Calculated properties

Crystal; Symmetry; System; measured; Functional; Remark; Result
a-SiTe9; -; -; -; r²SCAN+rVV10; a learned potential made the glass; density 5.34 g/cm³
a-Ta–Si–Ti–O (15.7 at.% Ta, 8 at.% Si, 7.1 at.% Ti and 69.3 at.% O); -; -; -; r²SCAN+rVV10; a learned potential made the glass; "density 5.531 g/cm³; Young's modulus 84.659 GPa; mean coordination of the cations 5.064; mean bond length 1.865 Å; formation energy -3.051 eV/atom"
Sm3CuSi2; Pnma; -; -; r2SCAN meta-GGA; -; "density 6.71 g/cm³; energy above competing phases -15 meV/atom; states at Fermi level 0.48 per eV per atom"
AlOsO4; C2/m, No. 12; -; -; r2SCAN meta-GGA; -; "density 7.94 g/cm³; cohesive energy 5.86 eV/atom"
Ruddlesden-Popper dibarium stannate; -; -; Ba2SnO4 (I4/mmm): density = 6.4 g/cm³ (nanostructure, experimental, nanocrystalline powder, hydrostatic in toluene); r2SCAN meta-GGA; -; "density 6.60 g/cm³; energy above competing phases -30 meV/atom; cohesive energy 5.28 eV/atom"
tetragonal TmAgTe2; -; -; density = 7.78 g/cm³ (tetragonal, AgGdTe2 type, X-ray); r²SCAN0; -; "density 7.64 g/cm³; energy above competing phases -9 meV/atom"
TbPd2As2; I4/mmm, No. 139; -; -; r2SCAN meta-GGA; -; "density 9.40 g/cm³; energy above competing phases 91 meV/atom; states at Fermi level 0.25 per eV per atom"
Sr4GeN4; C2/c, No. 15; -; -; r2SCAN meta-GGA; -; "density 4.86 g/cm³; energy above competing phases 24 meV/atom; cohesive energy 4.11 eV/atom"
Ba3SiO5; I4/mcm; -; -; r²SCAN+rVV10; -; "density 5.83 g/cm³; energy above competing phases -9 meV/atom; cohesive energy 6.07 eV/atom"
a-Al–La–O–N (33 at.% Al, 12.2 at.% La, 29.1 at.% O and 25.8 at.% N); -; -; -; r²SCAN+rVV10; a learned potential made the glass; density 4.28 g/cm³
ScAgAs2; P4/nmm; -; -; r2SCAN meta-GGA; -; density 6.71 g/cm³
TlGeSe3; P2_1/c, No. 14; -; -; r2SCAN meta-GGA; -; "density 5.54 g/cm³; energy above competing phases 24 meV/atom; cohesive energy 3.07 eV/atom"
Pd15InBi4; P4/mmm, No. 123; -; -; r2SCAN meta-GGA; -; "density 12.46 g/cm³; energy above competing phases 16 meV/atom; cohesive energy 3.93 eV/atom; states at Fermi level 0.60 per eV per atom"
HfTa2C2; R-3m, No. 166; spin polarisation off; -; r2SCAN meta-GGA; -; "density 14.14 g/cm³; cohesive energy 8.36 eV/atom; states at Fermi level 0.182 per eV per atom"
CaLa2ZrSe6; Pnnm, No. 58; -; -; r2SCAN meta-GGA; -; "density 5.49 g/cm³; energy above competing phases 48 meV/atom; cohesive energy 5.16 eV/atom"
amorphous Si35Ge29Se36; -; -; -; r²SCAN+rVV10; a learned potential made the glass; density 3.98 g/cm³
A15 Ti3Hg; Pm-3n; -; -; r2SCAN meta-GGA; -; "density 8.25 g/cm³; energy above competing phases -55 meV/atom; states at Fermi level 0.83 per eV per atom"
Ga4N2PAs; I-42m, No. 121; -; -; r2SCAN meta-GGA; -; "density 5.379 g/cm³; mean distance to the nearest neighbour 2.121 Å; lattice constant a 5.044 Å; lattice constant c 10.02 Å; mean distance from the Ga site to its 4 nearest neighbours 2.188 Å"
Mn2As2O7; C2/c; -; -; r²SCAN+U; -; "density 4.41 g/cm³; energy above competing phases -8 meV/atom"
ScRhSi; Pnma, No. 62; spin polarisation off; -; r2SCAN meta-GGA; -; "density 6.12 g/cm³; cohesive energy 5.89 eV/atom; states at Fermi level 0.348 per eV per atom"
NdRuBr; C2/m, No. 12; -; -; vdW-DF-cx; -; "density 6.56 g/cm³; energy above competing phases 46 meV/atom; states at Fermi level 0.54 per eV per atom"
Y2FeCo2; Immm, No. 71; -; -; r2SCAN meta-GGA; -; "density 6.46 g/cm³; energy above competing phases 56 meV/atom; cohesive energy 4.55 eV/atom; states at Fermi level 0.65 per eV per atom"
a-Si–Al–Y–B–O (11.7 at.% Si, 9.4 at.% Al, 9 at.% Y, 7.5 at.% B and 62.3 at.% O); -; -; -; r²SCAN+rVV10; a learned potential made the glass; "density 3.208 g/cm³; Young's modulus 83.0 GPa; mean coordination of the cations 4.52; mean bond length 1.878 Å; formation energy -3.15 eV/atom"
Tm2Co12P7; P-6, No. 174; -; -; r2SCAN meta-GGA; -; density 8.58 g/cm³